Calculated properties

[r²SCAN] PtRu₆ (space group No. 12), neutral Cᵢ defect, 35-atom host supercell: maximum host-atom displacement = 0.130 Å
[r2SCAN+DMFT at 600 K with a fixed double counting, paramagnetic] Fe₄WNb (space group No. 186), double counting: fixed, bands: r2scan, kelvin: 600: band gap of the paramagnetic state from DMFT = 0.0 eV, largest screened local moment along one axis from paramagnetic DMFT = 0.65 μ_B, max. local √⟨m_z²⟩ (DMFT) = 1.94 μ_B
[HSE06] B-Ta2O5 (space group C2/c), interstitial Co (remark: further charges may be stable): zero-phonon line energy E_ZPL for capture of a hole by the defect with charge +1 = 3.71 eV, d_FC (hole capture, initial charge state +1) = 1.16 eV, average phonon energy for hole capture in charge state +1 = 57 meV, Huang–Rhys factor S (lower bound, hole capture, q = +1) = 20.4, classical energy barrier for hole capture by multiphonon emission at charge +1 = 1.40 eV, peak emission energy E_em for hole capture at charge +1 (if radiative) = 2.55 eV
[HSE06] RaSiO₃ (space group No. 15): computed direct gap E_g^dir = 5.75 eV, bandgap calculated with spin–orbit coupling (SOC) = 5.72 eV